At the rMS-RPBEl level, CuTa2O6 (P-1) (remark: not the ground state) shows a magnetic moment of 1.00 μB/formula unit.

At the r2SCAN level, epsilon-NiIn (P6/mmm) shows a total spin moment per formula unit of 0.00 μB.

At the r2SCAN level, tetragonal Zr2FeCoSb2 (P-4m2, #115) shows a magnetic moment of 0.00 μB per formula unit.

At the r2SCAN+rVV10 level, tetragonal Hg2SiTe4 (I-4, #82) shows a magnetic moment of 0.00 μB per formula unit.

At the r2SCAN level, monoclinic Na2MoCl2F4 (C2/m, #12) (remark: another spin order may be lower) shows a magnetic moment per formula unit of 2.00 μB.

At the PBE level, cubic Ni2ZrSi (Fm-3m, #225) shows a magnetic moment of 0.00 μB per formula unit.

At the r2SCAN+rVV10 level, trigonal Al2NbVTe6 (P3m1, #156) (remark: the magnetic order is undecided) shows a magnetic moment of 2.49 μB per formula unit.

At the rev-vdW-DF2 level, CrCu2ScN (P4/mmm) (remark: doubtful: a reported test of magnetic order or of stability may not show what is said of it; another spin order may be lower) shows a magnetic moment of 0.89 μB per formula unit.

According to r2SCAN, monoclinic Mg4Au2In5 (P2/m, #10) has a net magnetic moment of 0.00 μB per formula unit.

According to r2SCAN, tetragonal Y2MnAg (P4/mmm, #123) has a magnetic moment of 3.78 μB per formula unit.

According to PBE, orthorhombic KGd3S5 (Cmcm, #63) has a magnetic moment per formula unit of 0.00 μB.

At the r2SCAN level, Co3Au3Sn2 (Pm) shows a net moment per formula unit of 0.00 μB.

At the r2SCAN level, monoclinic Ru4IrRhCo8 (Pm, #6) (remark: another spin order may be lower) shows a magnetic moment per formula unit of 16.73 μB.

At the r2SCAN+rVV10 level, monoclinic LaAgMgSe3 (C2/m, #12) shows a magnetic moment of 0.00 μB per formula unit.

At the r2SCAN level, tetragonal K3MgNi2F9 (P4/mmm, #123) shows a net moment of 0.00 μB per formula unit.

At the r2SCAN level, BaGeO2(SO4) (Cmcm) shows a total spin moment per formula unit of 0.00 μB.

According to r2SCAN+rVV10, rhombohedral In4TiSe4S4 (R3m, #160) has a magnetic moment of 0.00 μB per formula unit.

According to r2SCAN, monoclinic Pd5Bi2 (C2/m, #12) has a total magnetic moment per formula unit of 0.00 μB.

According to r2SCAN, monoclinic KTiTaO5 (C2/m, #12) has a magnetic moment of 0.00 μB/formula unit.

According to r2SCAN, cubic Ba2AuP (Fm-3m, #225) has a total magnetic moment of 0.00 μB/formula unit.

According to LDA, FeCoPt3Ni4 (Cm) (remark: another spin order may be lower) has a net moment of 8.07 μB/formula unit.

According to r2SCAN, tetragonal Li2CaI4 (P4_122, #91) has a magnetic moment of 0.00 μB/formula unit.

At the PBE level, monoclinic Fe2CoPt2Mn3 (C2/m, #12) (remark: another spin order may be lower) shows a magnetic moment per formula unit of 17.65 μB.

According to r2SCAN, cubic PuSn3 (Pm-3m, #221) has a net moment of 0.00 μB per formula unit.